## tetragonal CuFeGa2Hf2Ir2 [P-4m2], 193Ir Mössbauer spectroscopy
r²SCAN results
mean isomer shift against Ir metal: 0.87 mm/s

## Nb2RuIr5 [Pbam], 193Ir Mössbauer spectrum
r²SCAN results
mean isomer shift against Ir metal: 0.73 mm/s

## tetragonal Ca2Ge3Ir4Sc [P-4m2], 193Ir Mössbauer spectroscopy
r²SCAN results
mean isomer shift against Ir metal: 0.41 mm/s